C6H3I3 in P212121, No. 19, at a pressure of 4.5 GPa by rVV10 → lowest zone-center optical phonon frequency (negative if imaginary) 33.83 cm^-1